crystal	space group	functional	result
β-Dy₂B₄O₉	-	DFT (r2SCAN)	second-order elastic constant C24 -39.5 GPa; second-order elastic constant C25 2.4 GPa; second-order elastic constant C26 -15.5 GPa; second-order elastic constant C34 -11.7 GPa; second-order elastic constant C35 -5.9 GPa; second-order elastic constant C36 -12.0 GPa
Hf₂NbMn₈Al	P3m1, no. 156	DFT (r2SCAN)	second-order elastic constant C11 196 GPa; second-order elastic constant C12 24.4 GPa; second-order elastic constant C13 31.6 GPa; second-order elastic constant C33 219 GPa; second-order elastic constant C44 71.8 GPa; second-order elastic constant C14 -4.4 GPa
NaAl(PO₄)F	C2/c, no. 15	DFT (r2SCAN)	second-order elastic constant C44 47.8 GPa; second-order elastic constant C55 97.9 GPa; second-order elastic constant C66 85.8 GPa; second-order elastic constant C15 31.8 GPa; second-order elastic constant C25 6.4 GPa; second-order elastic constant C35 0.1 GPa
La2Be2GeO7	P-421m	DFT (r2SCAN)	second-order elastic constant C11 264 GPa; second-order elastic constant C12 113 GPa; second-order elastic constant C13 96.4 GPa; second-order elastic constant C33 235 GPa; second-order elastic constant C44 70.9 GPa; second-order elastic constant C66 84.8 GPa
CH₇ClCuN₂O₆	Pnma, no. 62	r2SCAN+rVV10	second-order elastic constant C44 7.1 GPa; second-order elastic constant C55 11.6 GPa; second-order elastic constant C66 10.2 GPa
Ca2InSn	P21/m	DFT (r2SCAN)	second-order elastic constant C44 33.7 GPa; second-order elastic constant C55 20.3 GPa; second-order elastic constant C66 31.0 GPa; second-order elastic constant C15 -10.6 GPa; second-order elastic constant C25 0.5 GPa; second-order elastic constant C35 2.5 GPa
YIr₂Zn₄	P4₂/mnm, no. 136	DFT (r2SCAN)	second-order elastic constant C11 130 GPa; second-order elastic constant C12 116 GPa; second-order elastic constant C13 125 GPa; second-order elastic constant C33 187 GPa; second-order elastic constant C44 26.6 GPa; second-order elastic constant C66 39.7 GPa
C₉H₆CoN₈O₂	C2, no. 5	r2SCAN+rVV10	second-order elastic constant C44 19.2 GPa; second-order elastic constant C55 11.8 GPa; second-order elastic constant C66 8.0 GPa; second-order elastic constant C15 -2.6 GPa; second-order elastic constant C25 -4.7 GPa; second-order elastic constant C35 -20.6 GPa
Sc₃AgAl₃Si₂	P6̄2m, no. 189	DFT (r2SCAN)	second-order elastic constant C11 161 GPa; second-order elastic constant C12 73.9 GPa; second-order elastic constant C13 71.0 GPa; second-order elastic constant C33 177 GPa; second-order elastic constant C44 82.8 GPa
Ca2YIn9	P4/mmm	DFT (r2SCAN)	second-order elastic constant C11 77.6 GPa; second-order elastic constant C12 33.1 GPa; second-order elastic constant C13 32.0 GPa; second-order elastic constant C33 77.4 GPa; second-order elastic constant C44 29.4 GPa; second-order elastic constant C66 28.7 GPa
Yb2Zn(SO4)2(TeO3)2	P-1	DFT (r2SCAN)	second-order elastic constant C24 -7.0 GPa; second-order elastic constant C25 1.9 GPa; second-order elastic constant C26 20.7 GPa; second-order elastic constant C34 -14.4 GPa; second-order elastic constant C35 -2.8 GPa; second-order elastic constant C36 0.9 GPa
Hf₂Ag₃	P4/nmm, no. 129	DFT (r2SCAN)	second-order elastic constant C11 162 GPa; second-order elastic constant C12 127 GPa; second-order elastic constant C13 102 GPa; second-order elastic constant C33 185 GPa; second-order elastic constant C44 71.3 GPa; second-order elastic constant C66 105 GPa
C₂₀H₂₄CoN₁₄O₄	P1̄, no. 2	r2SCAN+rVV10	second-order elastic constant C11 33.9 GPa; second-order elastic constant C12 16.1 GPa; second-order elastic constant C13 23.7 GPa; second-order elastic constant C22 20.8 GPa; second-order elastic constant C23 18.4 GPa; second-order elastic constant C33 40.4 GPa
Sc₂TeS	R3m, no. 160	DFT (r2SCAN)	second-order elastic constant C11 147 GPa; second-order elastic constant C12 44.5 GPa; second-order elastic constant C13 56.0 GPa; second-order elastic constant C33 169 GPa; second-order elastic constant C44 62.4 GPa; second-order elastic constant C14 -9.1 GPa
Y₃BiS₂	P3̄m1, no. 164	DFT (r2SCAN)	second-order elastic constant C11 135 GPa; second-order elastic constant C12 46.2 GPa; second-order elastic constant C13 61.0 GPa; second-order elastic constant C33 128 GPa; second-order elastic constant C44 65.7 GPa; second-order elastic constant C14 24.9 GPa
Ca₂ZnAl₃	Cm, no. 8	DFT (r2SCAN)	second-order elastic constant C11 97.7 GPa; second-order elastic constant C12 27.5 GPa; second-order elastic constant C13 27.4 GPa; second-order elastic constant C22 113 GPa; second-order elastic constant C23 36.9 GPa; second-order elastic constant C33 95.4 GPa